DFT results

With r2SCAN, we obtain for IrSiO4 [Cmcm] a volume of 11.0 Å³ per atom.
With r2SCAN+rVV10 with HSE06 band edges, we obtain for a film of orthorhombic SiS$_2$(010) on rhombohedral GeTe(11$\bar{2}$0) a valence offset (film less substrate) of -2.20 eV and a conduction offset (film less substrate) of 0.973 eV.
Calculations on K$_3$AgCl$_4$ [Cmmm] (on the lattice of K3NaCl4) with LDA yield a mean electronic relative permittivity of 2.830 and a long-wavelength refractive index (mean over directions) of 1.682.
Calculations on a substitutional gallium impurity at the gold site in Au$_{12}$Ge [Im$\bar{3}$] (1 in 24) with r2SCAN yield a lattice constant a of 7.741 Å, a mean distance from the doped site to its 11 nearest neighbours of 2.913 Å and a change in volume per atom of -0.286 %.
With HSE06, we obtain for a substitutional carbon impurity at the oxygen site neighboring a copper interstitial in monoclinic HfO$_2$ (remark: C_O–Cu_i(+7) may not be converged; the host may rearrange around C_O(+6); C_O(+6) may not be converged; a level of C_O–Cu_i may be missing) a binding energy (positive if they attract) (Fermi level at the host's own trapped hole's level) of -3.13 eV.
With HSE06, we obtain for the (20-1) surface of CuBSeS [Cc] (ending in Se over B, from the bulk band edges) a surface electron affinity of 3.14 eV.
With r2SCAN, we obtain for Sc3Cu2Ga3 [Cmcm] a volume of 17.3 Å³ per atom.
With r2SCAN+D3(BJ), we obtain for Sn$_5$GeAs$_6$ [Cm] a calculated smallest direct gap of 0.374 eV.
With r2SCAN, we obtain for BaGa2O4 [P63] (at 300 K) a median free path (heat carriers) of 24 nm, a median speed (heat carriers) of 2.2 km/s and a median lifetime (heat carriers) of 10 ps.
With r2SCAN with HSE06 band edges, we obtain for a vacant nitrogen site in Sr$_3$GaN$_3$ [P6$_3$/m] (remark: further charges may be stable) a zero phonon line (electron capture at charge +2) of 0.89 eV, a relaxation energy (electron capture at charge +2) of 0.40 eV, a mean phonon energy (electron capture at charge +2) of 39 meV, a lower bound on the Huang Rhys factor (electron capture at charge +2) of 10.3, a classical barrier to nonradiative capture (electron capture at charge +2) of 0.15 eV and an emission peak if radiative (electron capture at charge +2) of 0.49 eV.
With r2SCAN, we obtain for HfZrTiNi$_3$PdAs$_4$ [Pm] an elastic constant (C44) of 75.5 GPa, an elastic constant (C55) of 54.7 GPa, an elastic constant (C66) of 72.3 GPa, an elastic constant (C15) of 5.7 GPa, an elastic constant (C25) of 0.5 GPa and an elastic constant (C35) of 6.7 GPa.
With r2SCAN with spin–orbit coupling, we obtain for Co$_2$Ni [C2/m] an orbital moments (spins along b, Ni) of 0.038 μB.
With r2SCAN+rVV10, we obtain for TaCoSe5 [Cmcm] (+1.5% uniaxial strain along [100]) a density of states within about 0.4 eV of the Fermi level of 0.589 states/eV per atom, an energy relative to the unstrained cell of 1.629 meV/atom and a uniaxial stress, positive in tension of 1.716 GPa.
Calculations on Sc$_6$PdP$_2$S$_3$ [C2/m] with r2SCAN yield a permittivity at 633 nm (ε1) of 1.1 and a permittivity at 633 nm (ε2) of 6.8.
Calculations on K$_4$CdP$_2$ [R$\bar{3}$m] with r2SCAN yield a net moment of 0.00 μB per atom.
With PET-OMAD-S (machine-learned potential), we obtain for RbMgAuSe2 [Cmme] an energy of formation of -0.92 eV per atom.
Calculations on a slab model of the (010) surface of Li$_2$TlCl$_3$ (about 8 Å thick (on the ordered crystal's own axes), with In for the outermost Tl) with HSE06 yield a calculated band gap of 4.11 eV.
With SevenNet-l3i5 (machine-learned potential), we obtain for ordered ZnSe$_{0.375}$Te$_{0.625}$ [Cm] a shear modulus (Hill average) of 19.47 GPa, a Young's modulus (Hill average) of 51.42 GPa and a Poisson's ratio (Hill average) of 0.321.
With HSE06+BSE, we obtain for solid hydrogen peroxide (HO) (at 6 GPa) a binding energy of the lowest direct exciton of 3.400 eV, an energy of the lowest bright exciton of 4.410 eV and a refractive index at 589 nm with excitons of 1.655.
Calculations on Rb$_2$TeO$_4$ [C2/m] with r2SCAN yield a mean electron mass of 0.62 electron masses.
Calculations on GaAl3N2Sb2 [P3m1] with HSE06 yield a density of states within about 0.2 eV of the Fermi level of 0.174 states/eV per atom.
With r2SCAN, we obtain for Sc2Rh3Zn [P-3m1] a resistivity times mean free path along worst axis of 18.8 ×10⁻¹⁶ Ω m².
Calculations on Ba$_3$Al$_3$P$_5$ [R$\bar{3}$c] with r2SCAN+rVV10 and r2SCAN yield an electron Frohlich coupling of 2.24, an electron polaron binding of 65 meV, an electron polaron mass of 3.0 m_e, a hole Frohlich coupling of 1.81, a hole polaron binding of 52 meV and a hole polaron mass of 1.5 m_e.
With PET-OMAD-S (machine-learned potential), we obtain for KLuO$_2$ [P6$_3$/mmc] a lowest optical phonon at the zone centre (negative if imaginary) of 45.66 cm⁻¹.